First-principles data

CrNi4Zr in F-43m, #216 by DFT (r2SCAN) -> plasma frequency 2.12 eV, rms Fermi velocity 1.77 ×10⁵ m/s, resistivity times mean free path 21.5 ×10⁻¹⁶ Ω m²
rhombohedral Ca3SiO5 in R3m by DFT (r2SCAN) -> percent change of axes for 1 percent of volume (a) 0.29, percent change of axes for 1 percent of volume (c) 0.42
ZrN in R-3m, dilute Cu solute by DFT (r2SCAN) -> change of volume by one atom of Cu -1.1 Å³, excess of the heat at saturation over that from the element 0.00 eV
TaGeSi in P4/mmm by hybrid DFT (HSE06) -> computed band gap 0.00 eV; vs experimental value: TaGeSi (phase not stated): band gap = 0 eV (metallic, no gap)